Q: What does SevenNet-0 (machine-learned potential) give for barium silver gold arsenide (Ba<sub>2</sub>AgAuAs<sub>2</sub>) (space group P-6m2, hexagonal) (remark: without LO-TO splitting)?
A: The highest zone-center phonon frequency is 136 cm-1.

Q: What does r²SCAN give for Ca2Pd3AuSn4 (space group P-4m2)?
A: The colour CIELAB (L*) is 83, the colour CIELAB (a*) is -1, the colour CIELAB (b*) is 19 and the colour CIELAB (C*) is 19.

Task: estimate the r²SCAN result for LiPdF4 (space group P21/c).
Answer: largest spin moment within a sphere 0.56 μB and best other order less best altermagnet -0.4 meV per magnetic atom

Q: What does r²SCAN give for benitoite-type BaTiGe<sub>3</sub>O<sub>9</sub>?
A: The volume is 14.7 Å³/atom.

Q: What does r²SCAN with spin–orbit coupling give for potassium copper vanadium selenide (KCu<sub>2</sub>VSe<sub>4</sub>) (space group Ama2, orthorhombic)?
A: The valence spin splitting is 0.00 meV, the valence spin splitting coefficient α is 0.12 eV Å and the conduction spin splitting is 0.00 meV.

Task: estimate the r²SCAN result for Al9Si2O16(BO3) (space group Cm).
Answer: lattice thermal conductivity along a at 300 K by the Boltzmann equation in r2SCAN 10.17 W/(m K), lattice thermal conductivity along b at 300 K by the Boltzmann equation in r2SCAN 15.98 W/(m K), lattice thermal conductivity along c at 300 K by the Boltzmann equation in r2SCAN 12.30 W/(m K), free path beyond which half of the heat is carried at 300 K by the Boltzmann equation in r2SCAN 84.5 nm, mean lattice thermal conductivity with one isotope of each element at 300 K by the Boltzmann equation in r2SCAN 12.83 W/(m K) and share of the heat-carrying phonons' scattering that is by four-phonon collisions at 300 K by the Boltzmann equation in r2SCAN 5.6 %

Task: estimate the HSEsol result for BaSrCa<sub>4</sub>P<sub>2</sub>Bi<sub>2</sub> (space group P4mm, tetragonal) (ordered P4mm structure with 100% unlike-atom pairs).
Answer: calculated band gap 1.52 eV

Task: estimate the r²SCAN result for protactinium arsenide (Pa<sub>3</sub>As<sub>4</sub>) (space group I-43d, cubic).
Answer: magnetisation 0.21 T and spin polarisation at Fermi level 87 %

Task: estimate the HSE result for intermetallic Pd<sub>2</sub>CuSn (space group P4/mmm, tetragonal) (at 4 GPa) (remark: without LO-TO splitting).
Answer: highest zone-center phonon frequency 210 cm-1

Task: estimate the r²SCAN result for Cu<sub>2</sub>FeSiSe<sub>4</sub> (space group I-42m, tetragonal).
Answer: energy above hull 19 meV/atom, cohesive energy 3.78 eV/atom and density 5.20 g/cm³

Q: What does Ziman's formula (on r²SCAN's electron-phonon coupling, with PBEsol's spin-orbit correction) give for zirconium tin nitride (Zr<sub>3</sub>SnN) (space group Cmcm, orthorhombic)?
A: The rise of the phonon-limited resistivity with temperature at 300 K is 0.376 % per K.

Task: estimate the r²SCAN result for calcium silver antimonide (Ca<sub>5</sub>Ag<sub>2</sub>Sb) (space group I4/mcm, tetragonal).
Answer: elastic constant (C11) 62.1 GPa, elastic constant (C12) 20.4 GPa, elastic constant (C13) 27.0 GPa, elastic constant (C33) 40.5 GPa, elastic constant (C44) 22.9 GPa and elastic constant (C66) 18.6 GPa